According to r2SCAN+rVV10 and r2SCAN, KF·4H₂O (P2₁/c) has a wavenumber ν̃ of the most intense IR line of 3465 cm^-1, an I_IR of the strongest band of 1448 km/mol, an infrared intensity sum of 9897 km/mol and a highest polar LO phonon frequency of 3683 cm^-1.
At the DFT-r2SCAN level, Hf3 Pd12 Y1 (P4/mmm) shows a reflectivity for light of wavelength 450 nm of 63 %, a reflectivity for light of wavelength 550 nm of 61 %, a reflectivity for light of wavelength 633 nm of 56 % and a reflectivity for light of wavelength 650 nm of 55 %.
According to DFT-PBEsol, Ag1 Al3 (Cmcm) has a mean atomic volume of 16 Å³ per atom.
According to r2SCAN+rVV10, Ta3Si (P42/n) (no spin) has a computed bandgap of 0.0 eV. As measured, Ta3Si (A15, Pm-3n) has a band gap of 0 eV (a metal, no gap).
According to DFT-r2SCAN, PrB₆ (praseodymium hexaboride) (Pm3̄m) (remark: 4f levels left out) has a computed bandgap of 0.0 eV.
At the r2SCAN+rVV10 level, C34H44 (P-1) shows a valence-band hole effective mass at an angle of 2° to a of 8.4 m_e and a hole effective mass at 7° from the b axis of 28 m_e.
At the DFT-r2SCAN level, Ge4 Ni1 Pd2 (R3̄m) shows an ε_1 at 633 nm of -5.5 and an absorptive part ε_2 of the complex permittivity for 633 nm light of 20.
At the DFT-r2SCAN level, the (101) surface of Fe8Al (I4/mmm) shows a work function of 4.0 eV.
At the DFT-r2SCAN level, La3 Rh2 Si4 (C2/m) shows an imaginary part of the interband dielectric function at 0.5 eV of 63, an imaginary part of the interband dielectric function at 0.75 eV of 34, an imaginary part of the interband dielectric function at 1 eV of 30, an imaginary part of the interband dielectric function at 1.25 eV of 24, an imaginary part of the interband dielectric function at 1.5 eV of 17 and an imaginary part of the interband dielectric function at 2 eV of 13.
According to DFT-HSE06, C substituting for Ge in Ge1 Nb1 Rh1 (F4̄3m) (remark: further charges may be stable) has a (2+/0) defect level above the top of the valence band of 0.13 eV and a (2+/0) defect level below the bottom of the conduction band of 1.21 eV.
According to DFT-r2SCAN, Mg3Cd2O5 (C2/m) has a min. optical phonon freq. at Γ (imag. as negative) of 122.8 cm^-1, a lattice thermal conductivity at room temperature, averaged over x, y and z of 6.028 W m⁻¹ K⁻¹ and an isotropic average of the lattice thermal conductivity tensor at room temperature in the absence of isotopic disorder of 6.101 W m⁻¹ K⁻¹.
According to DFT-PBEsol, Ag1 Bi1 Cu1 Y5 (Fmmm) has a modulus of rigidity (G) of 26 GPa and an elastic modulus of 68 GPa.